Computed values

- Cr2 F12 Rb1 (P1): r2SCAN+U+rVV10 volume of the unit cell 199.3 Å³, number of atoms in the cell 15, volume per atom 13.29 Å³